At the r²SCAN+U level, rhombohedral CuFe₂(PO₄)₃ in R3̄c shows a basal-plane hole effective mass of 2.1 m₀ and a c-axis hole effective mass of 14 m₀.